We ran r2SCAN on Cu₂₃Mg₅₆P₂₁ glass (remark: a learned potential made the glass; the alloy has partly unmixed) and found that its vibrational entropy S_vib at room temperature is 3.64 k_B per atom and its ZPE is 37.3 meV atom⁻¹. When amorphous Al50Si38Zr12 oxide is calculated with r2SCAN+rVV10 (remark: a learned potential made the glass), the vibrational entropy S_vib at room temperature is 1.70 k_B per atom and the ZPE is 93.8 meV atom⁻¹. When amorphous B₀.₅₃N₀.₂₆Si₀.₂₁ (2.115 g/cm3) is calculated with r2SCAN+rVV10 (remark: a learned potential made the glass), the vibrational entropy S_vib at room temperature is 1.27 k_B per atom and the ZPE is 114 meV atom⁻¹. When B₃₆W₆₄ glass is calculated with r2SCAN (remark: a learned potential made the glass), the vibrational entropy S_vib at room temperature is 3.18 k_B per atom and the ZPE is 54.7 meV atom⁻¹. When amorphous Hf₀.₇₆Al₀.₁₈La₀.₀₆OxNy (N/(N+O) = 0.24) is calculated with r2SCAN+rVV10 (remark: a learned potential made the glass), the vibrational entropy S_vib at room temperature is 2.38 k_B per atom and the ZPE is 70.2 meV atom⁻¹. When amorphous Hf56Si26La18 oxide is calculated with r2SCAN+rVV10 (remark: a learned potential made the glass), the vibrational entropy S_vib at room temperature is 2.37 k_B per atom and the ZPE is 74.5 meV atom⁻¹. We ran r2SCAN+rVV10 on amorphous Al₀.₅₃Hf₀.₂₉Si₀.₁₈O₁.₇₃₅ (remark: a learned potential made the glass) and found that its vibrational entropy S_vib at room temperature is 1.88 k_B per atom and its ZPE is 86.3 meV atom⁻¹. When amorphous Ge₅Se₄₃Te₅₂ is calculated with r2SCAN+rVV10 (remark: a learned potential made the glass), the vibrational entropy S_vib at room temperature is 5.79 k_B per atom and the ZPE is 20.1 meV atom⁻¹. When amorphous Zr₀.₆₄Al₀.₁₇Hf₀.₁₄La₀.₀₅OxNy (N/(N+O) = 0.38) is calculated with r2SCAN+rVV10 (remark: a learned potential made the glass), the vibrational entropy S_vib at room temperature is 2.25 k_B per atom and the ZPE is 70.7 meV atom⁻¹. When amorphous Zn₀.₆₂In₀.₁₇Ge₀.₁₅Ga₀.₀₆O₁.₂₆₅ is calculated with r2SCAN+rVV10 (remark: a learned potential made the glass), the vibrational entropy S_vib at room temperature is 2.68 k_B per atom and the ZPE is 62.7 meV atom⁻¹. We ran r2SCAN on Co₇₄Ga₅P₂₁ glass (remark: a learned potential made the glass) and found that its vibrational entropy S_vib at room temperature is 3.37 k_B per atom and its ZPE is 40.9 meV atom⁻¹. We ran r2SCAN+rVV10 on amorphous As₃₁Ge₂₄Se₃₇Te₈ (remark: a learned potential made the glass) and found that its vibrational entropy S_vib at room temperature is 4.80 k_B per atom and its ZPE is 27.4 meV atom⁻¹. When amorphous Ge₅Sb₄₈Se₄₇ is calculated with r2SCAN+rVV10 (remark: a learned potential made the glass), the vibrational entropy S_vib at room temperature is 5.42 k_B per atom and the ZPE is 21.6 meV atom⁻¹. We ran r2SCAN+rVV10 on amorphous Ge₇Se₅₅Te₃₈ (remark: a learned potential made the glass) and found that its vibrational entropy S_vib at room temperature is 5.58 k_B per atom and its ZPE is 21.7 meV atom⁻¹. When amorphous Ga17Se83 is calculated with r2SCAN+rVV10 (remark: a learned potential made the glass), the vibrational entropy S_vib at room temperature is 5.08 k_B per atom and the ZPE is 25.8 meV atom⁻¹. We ran r2SCAN+rVV10 on amorphous Sb₁₅Se₇₅Te₁₀ (remark: a learned potential made the glass) and found that its vibrational entropy S_vib at room temperature is 5.51 k_B per atom and its ZPE is 22.1 meV atom⁻¹.